Simulation summary

* glassy Ta₂O₅, Fe(Ta), site-averaged: hybrid DFT (HSE06) (remark: this method failed its lab check; a learned potential made the glass; only 3 of 6 sites gave a value) U_eff (q = -1) 0.30 eV